DFT results

crystal	space group	functional	result
Mo3Co	#65	MACE-MPA-0 (machine-learned potential)	cell volume 115.6 Å³; number of atoms in the cell 8
CaAgVO4	#11	r²SCAN	volume of the unit cell (Z = 2) 243.2 Å³
Zr3Co2NiAl3	P-62m	r²SCAN	cell volume V (9 atoms) 141.7 Å³
AgSbS	Pnma	HSEsol	cell volume 314.5 Å³; number of formula units Z 4; volume per atom 26.21 Å³
YAsV2O8	I-4m2	PBEsol	volume of the conventional unit cell (24 atoms) 301.2 Å³; volume per atom 12.55 Å³
Bi2Hg3S2Cl8	#12	optB86b-vdW	unit-cell volume (Z = 2) 803.4 Å³
YZr2N3	#139	HSE06	unit cell volume (Z = 2) 151.5 Å³
ZnHgS2	P21/m	r²SCAN+rVV10	unit cell volume 185.4 Å³; number of atoms in the cell 8
BaSnS2	#14	MACE-MPA-0 (machine-learned potential)	unit cell volume (16 atoms) 489.1 Å³; volume per atom 30.57 Å³
Sr2YReO6	#14	r²SCAN	unit cell volume 277.0 Å³; number of formula units Z 2
Ni6IrCu	#187	r²SCAN	unit cell volume (8 atoms) 89.60 Å³; volume per atom 11.20 Å³
MoO2F2	R3	r²SCAN+rVV10	unit cell volume (hexagonal axes, Z = 9) 704.7 Å³; volume per atom 15.66 Å³
ZrVPd2Si4	P4/mmm	PBEsol	unit cell volume 113.8 Å³; number of formula units Z 1
Sr2Pd5Cu2Bi	P4/mbm	r²SCAN	volume of the unit cell (Z = 2) 376.2 Å³
LaSn2O6	#121	MACE-MPA-0 (machine-learned potential)	unit cell volume 266.7 Å³; number of formula units Z 2; volume per atom 14.82 Å³
KAgZrF6	#149	SevenNet-0+D3(BJ) (machine-learned potential)	unit cell volume 163.9 Å³; number of formula units Z 1
Ti3Nb3Ge4	Amm2	PBEsol	unit-cell volume 318.7 Å³; number of atoms in the cell 20
CaSe	#194	PBEsol	cell volume V 102.9 Å³; number of formula units Z 2
Sc2GaAlSe6	#146	PBEsol	volume of the conventional unit cell (hexagonal axes) 688.6 Å³; number of atoms in the cell 30
Bi3AlTe6	#36	r²SCAN+rVV10	unit cell volume (Z = 4) 1370 Å³
BaLa2Se3	#164	r²SCAN	unit-cell volume (Z = 1) 184.5 Å³
Sc3ZnC4	#71	r²SCAN	volume of the unit cell 186.9 Å³; number of formula units Z 2; volume per atom 11.68 Å³
CaY3	#187	r²SCAN+rVV10	unit cell volume (Z = 1) 139.4 Å³; volume per atom 34.85 Å³
NiFe	#69	MACE-MPA-0 (machine-learned potential)	unit cell volume 367.2 Å³; number of atoms in the cell 32